Computed values

[r²SCAN] Mg4Pd2InGa in P-6m2: spectral width of the hyperbolic regime = 0.25 eV, average interband ε₂ between 800 and 2500 nm = 17
[r²SCAN] tetragonal Mg3ScZn4 in I4/mmm: ρλ product along the least favorable axis = 12.8 ×10⁻¹⁶ Ω m²
[r²SCAN] cubic CTa3V3 in Fd-3m: unscreened plasma energy of the conduction electrons = 1.78 eV, energy of the lowest plasmon mode = 21.56 eV, opaque-surface solar absorptance α_sol = 40 %, visible light transmission (VLT) through a 10 nm film = 15 %, average interband ε₂ between 800 and 2500 nm = 49
[r²SCAN+rVV10] hexagonal Al2SeTe in P-6m2: heat of formation = -0.59 eV/atom
[HSE] tetragonal Au4NiZn2 in I4/mmm: computed VBM–CBM gap = 0.00 eV
[HSE] tetragonal Cu2HfP2SiSnZr in P-4m2, superlattice period 2 + 2: volume per atom = 16.2 A^3/atom
[MACE-MPA-0 (machine-learned potential)] tetragonal Co5IrRh2 in I4/mmm: volume per atom = 12.5 A^3/atom
[r²SCAN] cubic Fe15Ti16Zr in Fm-3m: net magnetic moment μ = 0.16 μ_B/atom
[r²SCAN+SOC] monoclinic S6SbSc2Tl3 in C2/m: hole-band spin splitting = 0.00 meV, k-linear spin-splitting coefficient of the valence band = 0.00 eV Å, SOC-induced conduction-band spin splitting = 0.00 meV, conduction-band spin-splitting coefficient α = 0.00 eV Å
[HSE06+SOC] Na3As-type sodium phosphide, electron transport: 900 K Seebeck coefficient when doped to 1e+18 carriers per cubic centimeter = -387 μV/K, 900 K Seebeck coefficient when doped to 1e+19 carriers per cubic centimeter = -202 μV/K, 900 K Seebeck coefficient when doped to 1e+20 carriers per cubic centimeter = -73 μV/K
[r²SCAN+rVV10] orthorhombic potassium tetrachlorozincate in Pna21, (110) surface plane, terminated by 2 Cl over K: computed band gap at the surface = 4.71 eV
[HSE06+SOC] CuGaSiSe4 in I-4, electrons: (PF/τ)_max (300 K, abs(S) ≥ 100 μV/K) = 2.2 ×10¹⁰ W/(m K² s), (PF/τ)_max (600 K, abs(S) ≥ 100 μV/K) = 20 ×10¹⁰ W/(m K² s)
[r²SCAN] rhombohedral Ag6AlF12 in R-3: DOS at E_F = 0.21 per eV per atom
[r²SCAN+rVV10 with HSE06 band edges] SnGeTe2 in R3m, Ge vacancy (remark: Its formation energy is below zero at every Fermi level, so either the crystal takes up this defect in bulk, or a competing phase that would limit it isn't listed): (0/−) level relative to the valence band maximum = 0.01 eV, (0/−) level's depth below the conduction band minimum = 0.27 eV, (−/2−) level relative to the valence band maximum = 0.03 eV, (−/2−) level's depth below the conduction band minimum = 0.25 eV
[r²SCAN] tetragonal MnNaSb in P4/nmm: energy above the hull (EAH) = 0.0 meV/atom, crystal binding energy relative to isolated atoms = 2.80 eV/atom, density = 4.47 g/cm3, formation enthalpy with spin-orbit coupling = -0.516 eV/atom [measured: density 4.39 g/cm³ (Cu2Sb type, measured density)]
[r²SCAN] orthorhombic Ce3Pb3Sn4 in Cmmm: volume per atom = 28.7 A^3/atom
[r²SCAN] CaPdPtAl2 in P4/nmm: DOS at E_F = 0.45 per eV per atom
[PBE0] monoclinic zirconia, F_O–Ti_Zr center: E_b for F_O^{+} + Ti_Zr^{0} → (F_O–Ti_Zr)^{+} (energy cost of separating the pair) = 0.11 eV, E_b for F_O^{+} + Ti_Zr^{-} → (F_O–Ti_Zr)^{0} (energy cost of separating the pair) = 0.44 eV, E_b for F_O^{0} + Ti_Zr^{-} → (F_O–Ti_Zr)^{-} (energy cost of separating the pair) = 0.72 eV
[r²SCAN+rVV10] BeIn2Po4 in I-4: energy above the hull (EAH) = 0.0 meV/atom, crystal binding energy relative to isolated atoms = 2.94 eV/atom, density = 7.44 g/cm3, formation enthalpy with spin-orbit coupling = -0.149 eV/atom
[r²SCAN] monoclinic Ga3Ir2Sr2 in C2/m: mean atoms-in-molecules (AIM) charge on Sr = 1.33 e, mean atoms-in-molecules (AIM) charge on Ir = -1.47 e, mean atoms-in-molecules (AIM) charge on Ga = 0.09 e
[HSE06+SOC] rhombohedral lithium titanium phosphate in R-3c, electron transport (remark: The electrons are so heavy that they may hop rather than move in bands, which the calculation assumes): 900 K Seebeck coefficient when doped to 1e+18 carriers per cubic centimeter = -866 μV/K, 900 K Seebeck coefficient when doped to 1e+19 carriers per cubic centimeter = -668 μV/K, 900 K Seebeck coefficient when doped to 1e+20 carriers per cubic centimeter = -470 μV/K, 900 K Seebeck coefficient when doped to 1e+21 carriers per cubic centimeter = -273 μV/K
[HSE06+SOC] trigonal F6MgSnZn in P312, electron transport: 600 K Seebeck coefficient when doped to 1e+18 carriers per cubic centimeter = -530 μV/K, 600 K Seebeck coefficient when doped to 1e+19 carriers per cubic centimeter = -334 μV/K, 600 K Seebeck coefficient when doped to 1e+20 carriers per cubic centimeter = -159 μV/K, 600 K Seebeck coefficient when doped to 1e+21 carriers per cubic centimeter = -92 μV/K
[GGA-PBEsol] orthorhombic LaNO2Zr in I212121: volume per atom = 13.9 A^3/atom
[r²SCAN] orthorhombic BrN3Nd6S4 in Pnma: m_e* (DOS) = 2.6 mₑ, effective density of states for electrons at room temperature = 1.1e+20 per cm³, E_CB2 − E_CB1 = 0.00 eV, effective mass of holes = 1.9 mₑ, effective hole mass for density of states calculations = 3.8 mₑ, valence band effective density of states N_v at room temperature = 1.9e+20 per cm³
[r²SCAN] monoclinic Al2Ba2Si3 in C2/m: 44 component of the elastic stiffness tensor in Voigt notation = 30.7 GPa, 55 component of the elastic stiffness tensor in Voigt notation = 34.5 GPa, 66 component of the elastic stiffness tensor in Voigt notation = 22.4 GPa, 15 component of the elastic stiffness tensor in Voigt notation = -8.1 GPa, 25 component of the elastic stiffness tensor in Voigt notation = 4.8 GPa, 35 component of the elastic stiffness tensor in Voigt notation = -6.3 GPa
[HSE] CaFe2O4-type strontium indate, N_O, Wyck. 4c, x/a = 0.29, y/b = 0.25, z/c = 0.83 (remark: further charges may be stable): zero-phonon line for hole capture in charge state -1 = 1.85 eV, reorganisation energy λ for hole capture by a centre of charge -1 = 0.93 eV, average phonon energy ⟨ħω⟩ for hole trapping at a defect of charge -1 = 45 meV, Huang–Rhys factor S (lower bound, hole capture, q = -1) = 20.5, classical NMP hole-capture barrier (initial charge state -1) = 0.23 eV, PL peak position for radiative hole capture by the -1 charge state = 0.92 eV
[r²SCAN] tetragonal Nb3Ru4Zn in I4/mmm: real dielectric function ε_1(633 nm) = 18, imaginary dielectric function ε_2(633 nm) = 38
[r²SCAN] tetragonal AgLaPdSn2 in I-4m2, 119Sn Mössbauer spectrum: Sn Mössbauer isomer shift with respect to CaSnO3 or SnO2 = 1.76 mm/s, nuclear quadrupole splitting of Sn = -0.82 mm/s, EFG tensor eigenvalue V_zz for Sn = 9.77 ×10²¹ V/m², EFG asymmetry parameter η at the Sn site = 0.22
[r²SCAN] Y4Pd15Bi in P4/mmm: unscreened plasma energy of the conduction electrons = 3.34 eV, unscreened plasma energy (minimum over polarisation directions) = 2.80 eV, energy of the lowest plasmon mode = 9.43 eV, opaque-surface solar absorptance α_sol = 48 %, visible light transmission (VLT) through a 10 nm film = 20 %, spectral width of the hyperbolic regime = 0.00 eV
[r²SCAN] LiCa2N8 in P4/mmm: volume per atom = 12.4 A^3/atom
[r²SCAN+U+rVV10] cubic C3H3MnNaO6 in P213: 11 component of the elastic stiffness tensor in Voigt notation = 36.6 GPa, 12 component of the elastic stiffness tensor in Voigt notation = 5.7 GPa, 44 component of the elastic stiffness tensor in Voigt notation = 8.4 GPa
[r²SCAN] Na2In in C2221: plasma frequency = 0.78 eV, Fermi velocity v_F (rms) = 3.47 ×10⁵ m/s, interconnect figure of merit ρλ = 308 ×10⁻¹⁶ Ω m², plasma frequency along the direction where it is lowest = 0.68 eV, maximum plasma energy ħω_p = 0.85 eV, ρ × λ (best axis) = 268 ×10⁻¹⁶ Ω m²